compound; functional; remark; result
Nb3Cu/a-Al2O3 interface; r2SCAN with HSE06 band edges; "a learned potential made the glass; doubtful"; hole Schottky barrier 4.48 eV
Sn3Mo on amorphous Al2O3; r2SCAN with HSE06 band edges; "a learned potential made the glass; doubtful"; hole Schottky barrier 4.118 eV
a-Si0.5Zr0.5O1.22N0.52/GaN interface; r2SCAN with hybrid band edges; a learned potential made the glass; hole injection barrier 0.126 eV
ZrAl3(001) (I4/mmm)/PbCl2(100) (Pnma); r2SCAN+rVV10 with HSE06 band edges; this method failed a lab check: a barrier's change between two metals on one substrate; hole Schottky barrier 2.43 eV